Simulation summary

Within HSE06 hybrid DFT, Ga-site Zn next to Ga-site Cu in GaAs is found to have a binding energy (positive if they attract) (Cu_Ga(0) + Zn_Ga(-1) + h⁺ → Cu_Ga–Zn_Ga(0)) of 0.13 eV, a binding energy (positive if they attract) (Cu_Ga(0) + Zn_Ga(-1) → Cu_Ga–Zn_Ga(-1)) of -0.02 eV, a binding energy (positive if they attract) (Cu_Ga(-1) + Zn_Ga(-1) → Cu_Ga–Zn_Ga(-2)) of -0.20 eV and a binding energy (positive if they attract) (Cu_Ga(-2) + Zn_Ga(-1) → Cu_Ga–Zn_Ga(-3)) of -0.59 eV.
a triclinic Cs12TiSn3Te12(101) slab [P1] was studied in r2SCAN meta-GGA, where its surface energy equals 0.2 J/m2.
O substituting for C in Si5C [P-6m2] (25% O) was studied in AM05, where its density of states within about 0.4 eV of the Fermi level equals 0.143 states/eV per atom.
Ti2FeCoSb2 [P-4m2] was studied in r2SCAN meta-GGA, where its bulk modulus equals 129 GPa.